Calculated properties

We ran PET-OMat-S (machine-learned potential) on PtAl3 [Cmmm] and found that its volume of the unit cell is 123.9 Å³ and its number of atoms in the cell is 8.

We ran r2SCAN on LaAl4 [I4/mmm] and found that its cell volume (10 atoms) is 211.4 Å³.

We ran r2SCAN on Ag2ZnO4 [Fd-3m] and found that its volume of the conventional unit cell is 692.7 Å³, its number of atoms in the cell is 56 and its volume per atom is 12.37 Å³.

When Ga$_{2}$ScN$_{3}$ [P3m1] is calculated with PET-OMAD-S (machine-learned potential), the volume of the conventional unit cell is 73.84 Å³ and the number of atoms in the cell is 6.

When AgMn$_{2}$GaSe$_{4}$ [I$\bar{4}$2m] is calculated with PET-OMat-S (machine-learned potential) (remark: not the ground state), the unit cell volume is 409.7 Å³ and the number of atoms in the cell is 16.

We ran r2SCAN+U on Ba2MgMoO6 [P-3m1] and found that its unit cell volume (Z = 1) is 148.4 Å³.

We ran r2SCAN+U on LiMn2O4 [P4332] and found that its unit-cell volume (56 atoms) is 564.5 Å³.

When Ta$_{3}$W$_{2}$Mo$_{3}$ [Pmmm] is calculated with MACE-MPA-0 (machine-learned potential), the cell volume is 133.1 Å³ and the number of atoms in the cell is 8.

We ran r2SCAN+rVV10 on Ag3SnTe4 [I-42m] and found that its cell volume is 513.8 Å³, its number of atoms in the cell is 16 and its volume per atom is 32.11 Å³.

When β-pyrochlore CsW$_{2}$O$_{6}$ is calculated with PBEsol, the conventional cell volume (Z = 8) is 1102 Å³.

When MgCd2HgTe4 [P3m1] is calculated with r2SCAN, the volume of the conventional unit cell is 279.9 Å³, the number of formula units Z is 1 and the volume per atom is 34.98 Å³.

When HoOF [R-3m] is calculated with optB86b-vdW, the cell volume V (hexagonal axes) is 232.2 Å³ and the number of formula units Z is 6.

We ran r2SCAN on HfZr$_{4}$TiN$_{6}$ [P4mm] and found that its volume of the unit cell is 139.5 Å³ and its number of formula units Z is 1.

When HfNb$_{4}$ [C2/m] is calculated with PBEsol, the unit cell volume (Z = 2) is 182.0 Å³.

We ran PBE on Nb3W3Al2 [Pmm2] and found that its unit cell volume (Z = 1) is 132.0 Å³.

When TiAu$_{2}$Cu [P4/mmm] is calculated with PET-OMat-S (machine-learned potential), the unit cell volume is 64.24 Å³ and the number of formula units Z is 1.

When Bi$_{2}$OF$_{3}$ [Pn$\bar{3}$m] is calculated with r2SCAN+rVV10, the cell volume V (Z = 2) is 190.4 Å³.

When Sc$_{2}$Ni$_{12}$Ge$_{7}$ [P$\bar{6}$] is calculated with r2SCAN, the cell volume (Z = 1) is 272.8 Å³.

We ran EAM (force field) on TiPtAuCu [I-4m2] and found that its cell volume is 120.8 Å³, its number of atoms in the cell is 8 and its volume per atom is 15.10 Å³.

We ran r2SCAN+rVV10 on Ti2CS [P63/mmc] and found that its unit-cell volume (Z = 2) is 99.04 Å³.

When Ru2Rh5Pt2 [P-1] is calculated with r2SCAN, the unit-cell volume is 126.0 Å³, the number of formula units Z is 1 and the volume per atom is 14.00 Å³.

We ran PBE on florenskyite (TiFeP) and found that its cell volume is 147.2 Å³, its number of formula units Z is 4 and its volume per atom is 12.27 Å³.

When Cs$_{2}$MgSn [Cmcm] is calculated with r2SCAN, the unit cell volume (16 atoms) is 769.0 Å³.

When Sc$_{2}$C [P6$_{3}$mc] is calculated with BEEF-vdW, the volume of the conventional unit cell is 107.2 Å³ and the number of formula units Z is 2.